Calculated properties

r²SCAN gives BaMgInGe2 (space group I-4m2) a volume-normalized absorption cross section of a small nanosphere in water (400–700 nm) of 10 μm²/μm³ and a volume-normalized absorption cross section of a small nanosphere in water (700–1350 nm) of 5.5 μm²/μm³.
vdW-DF predicts that orthorhombic calcium yttrium gallium silicide CaYGaSi (space group Amm2) (remark: doubtful) has an average vF of 2.758 10⁵ m/s.
r²SCAN predicts that CsCl-type cobalt monoaluminide has a total magnetic moment per atom of 0.00 μB/atom.
the study of a defect (r²SCAN, against HSE06's band edges) predicts that interstitial H in Ca5Ga6O14 (space group Cmc21) has a formation energy of the defect with the Fermi level at mid-gap, under growth conditions that favour it of -0.05 eV.
r²SCAN predicts that tetragonal yttrium rhodium arsenide YRh₃As (space group I4mm) has an unscreened free-carrier plasma energy ħω_p of 3.44 eV, a lowest plasmon energy of 14.57 eV, a LSPR quality factor −ε′/ε″ (λ = 633 nm) of 0.07, a solar absorptance of an opaque sample of 39 %, a visible light transmittance of a 10 nm film of 20 % and a width of the hyperbolic region of 0.00 eV.
r²SCAN predicts that cubic barium uranium copper oxide Ba₂UCuO₆ (space group Fm3̄m) has an atomic volume of 14.7 Å³ per atom.
HSE06 with r²SCAN's spin-orbit shift predicts that the PtTeS/tellurium dioxide vdW heterojunction has a calculated bandgap of TeO₂ of 3.665 eV and a calculated bandgap of PtTeS of 1.230 eV.
r²SCAN+rVV10 with HSE06 band edges predicts that As replacing Te (AsTe) in pyrite-type magnesium ditelluride (space group Pa3̄) has a charge-state transition level (0/-1) referenced to the VBM of 0.05 eV and a charge-state transition level (0/-1) under the CBM of 1.77 eV.
r²SCAN gives hexagonal Mg-Cu-Ga compound Mg₁₄CuGa (space group P6̄m2) a (ρλ)_max (worst transport axis) of 16.7 ×10⁻¹⁶ Ω m².
r²SCAN+rVV10 gives tetragonal silver cadmium aluminum telluride AgCd₂AlTe₄ (space group I4̄2m) an E_f of -0.46 eV/atom.
r²SCAN predicts that monoclinic K₂Na₂Sr₂Hg₂BiSbAs₂ (space group Pm) has a total magnetic moment per atom of 0.00 μB/atom.
r²SCAN+rVV10 predicts that monoclinic In-Ga-Bi compound In₅Ga₂Bi₅ (space group C2/m) has a Fermi-level DOS projected onto In 5s orbitals (per eV per In atom) of 0.12, a Fermi-level DOS projected onto In 5p orbitals (per eV per In atom) of 0.25, a Fermi-level DOS projected onto Ga 4s orbitals (per eV per Ga atom) of 0.11, a Fermi-level DOS projected onto Ga 4p orbitals (per eV per Ga atom) of 0.29, a Fermi-level DOS projected onto Bi 6s orbitals (per eV per Bi atom) of 0.035 and a Fermi-level DOS projected onto Bi 6p orbitals (per eV per Bi atom) of 0.42.
r²SCAN predicts that orthorhombic Y-Pd-Ga compound YPdGa₂ (space group Cmcm) has an Y RMS displacement per axis at 0 K of 0.040 Å, a Pd RMS displacement per axis at 0 K of 0.038 Å and a Ga RMS displacement per axis at 0 K of 0.043 Å.
HSE predicts that tetragonal AgIn₃As₂Se₂ (space group P4̄m2) has a calculated smallest direct band-gap energy Eg,dir of 0.47 eV, a density ρ of 5.56 g/cm3 and an E_compound − E_competing phases of 8 meV/atom.
r²SCAN gives cubic U-Pd-Cu compound UPdCu₄ (space group F4̄3m) an atomic volume of 14.6 Å³ per atom.
r²SCAN gives orthorhombic Zr-Ni-Zn compound Zr₃Ni₃Zn (space group Cmcm) a g(EF) of 0.93 per eV per atom.